Crystal & Space group & Theory & Total energy per atom referenced to the zinc-blende (B3) structure [meV/atom] \\
\hline
CoN & P6_3mc & RPA@r2SCAN & 18.82 \\
ZnTe & P6422 & DFT-r2SCAN & 163.0 \\